formula; symmetry; system; theory; remark; substitution energy E_sub [eV]
ZnIn2SnAs4; I-42m, tetragonal; P_As defect, sublattice concentration 1/16; MACE-MPA-0 (machine-learned potential); -; 0.01
YNi3Zn2; Cmmm, orthorhombic; Ti_Y defect, sublattice concentration 1/6; HSE06; -; 1.61
Nb8AsP7; Amm2, orthorhombic; Pb_P defect (site 4 of 5), sublattice concentration 1/14; r2SCAN+rVV10; -; 4.43
ZrTi2Te6; P-31m, trigonal; Ta_Ti defect, sublattice concentration 1/6; MACE-MPA-0 (machine-learned potential); doubtful: it includes the strain energy of another functional's geometry; 1.06
CaPt3B; P-6m2, hexagonal; C_B defect, sublattice concentration 1/6; r2SCAN; -; 3.02
Mg4Au2Zn; R-3m; Al substituting for Zn, 1 in 7; PET-MAD-S 1.6 (machine-learned potential); -; 0.16
VHf2TaC4; R-3m, rhombohedral; Nb_Hf defect, sublattice concentration 1/8; r2SCAN+SOC; -; 0.91
LiAlSi2O6; C222; Ge substituting for Al, 1 in 4; optB88-vdW; doubtful: it includes the strain energy of another functional's geometry; 6.36
La4SnAsS2; P2/m, monoclinic; P_As defect, sublattice concentration 1/4; HSE06; -; 0.04
ZrPd2Si2; I4/mmm, tetragonal; Ge_Si defect, sublattice concentration 1/10; optPBE-vdW; doubtful: it includes the strain energy of another functional's geometry; 0.48
Ca3GeS4; Pmm2; P substituting for S (next to 2 Ca and 4 Ge), 1 in 16; PBEsol; -; 1.79
ScHCl; R-3m, rhombohedral; W_Sc defect, sublattice concentration 1/8; r2SCAN+D3(BJ); -; 5.80
Fe2B (diiron boride); I4/mcm, tetragonal; Pd_Fe defect, sublattice concentration 1/16; PBEsol; -; 1.11
Cr3Si-type Mo3Sn; -; Cu_Mo defect, sublattice concentration 1/24; MACE-MPA-0 (machine-learned potential); -; 1.09
Cu3AsS4; I-42m, tetragonal; Ga_Cu defect (site 1 of 2), sublattice concentration 1/12; vdW-DF2; doubtful: it includes the strain energy of another functional's geometry; -1.19
Zn4S3Te; Cm; As substituting for S (site 5 of 6), 1 in 12; MACE-MPA-0+D3(BJ) (machine-learned potential); -; 1.85
ScPd5As; P4/mmm, tetragonal; Si_As defect, sublattice concentration 1/4; r2SCAN-L; doubtful: it includes the strain energy of another functional's geometry; -0.69
Ti5S4; I4/m; Se substituting for S, 1 in 12; HSE06; -; 0.54
Sn8Ge7Si; P1; Pb substituting for Sn (site 3 of 8), 1 in 16; r2SCAN; -; 0.44
Sn3GeO8; Pmmm, orthorhombic; P_O defect (site 4 of 4), sublattice concentration 1/16; PBEsol+D3(BJ); doubtful: it includes the strain energy of another functional's geometry; 5.19
face-centered cubic gold; -; Ir_Au defect, sublattice concentration 1/27; PBEsol; doubtful; 1.19
Mg2Ir5ZnB2; P4/mbm; Pt substituting for Ir (14-fold site), 1 in 20; SOGGA; doubtful: it includes the strain energy of another functional's geometry; -0.55
Mo4NiCuAl10; Pmmm; Sn substituting for Al (next to 6 Al, 2 Cu and 4 Mo), 1 in 20; r2SCAN; -; 1.00
Pt2PdAl; P4/mbm, tetragonal; Ga_Al defect, sublattice concentration 1/8; MS-PBEl; doubtful: it includes the strain energy of another functional's geometry; 0.94
ZrSnS3Se; P3m1; Pb substituting for Sn (site 1 of 2), 1 in 6; optB88-vdW; doubtful: it includes the strain energy of another functional's geometry; 1.20
Ca4LuB3O10; Cm, monoclinic; Si_B defect (site 2 of 2), sublattice concentration 1/6; r2SCAN; -; 2.27
Rb2SeCl6; Fm-3m; W substituting for Se, 1 in 4; PBEsol; -; -1.88
Ag6Mo2O7F3Cl; P3m1, trigonal; H_O defect (site 2 of 3), sublattice concentration 1/14; r2SCAN+rVV10; doubtful: it includes the strain energy of another functional's geometry; 3.34
tellurobismuthite (bismuth telluride); -; S_Te defect (3-fold site), sublattice concentration 1/21; optB88-vdW; -; -0.21
Ba2WO5; Pnma, orthorhombic; Ti_W defect, sublattice concentration 1/4; r2SCAN; doubtful; 1.98
Hf5Ru3; P4/mmm; Ir substituting for Ru (site 1 of 2), 1 in 12; PET-OMAD-S (machine-learned potential); -; -0.62
monoclinic indium niobate; -; Bi_Nb defect, sublattice concentration 1/4; HSE06; -; 7.50